{"formula": "a-SiO2/largely crystalline HfO2 stack with a dipole layer of 75% La/25% Ac oxide", "xc": "r²SCAN with HSE06's opening", "remark": "a learned potential made the glass", "calculated electronic band gap of the slab model [eV]": 4.900}